At the PET-MAD-S 1.6 (machine-learned potential) level, Cs2SiCl4Br2 [I4/mmm] shows an elastic constant C44 of 8.27 GPa, a Poisson's ratio (Hill average) of 0.224, a longitudinal speed of sound in a polycrystal of 2.487 km/s, a transverse speed of sound in a polycrystal of 1.484 km/s and an elastic Debye temperature of 154.7 K.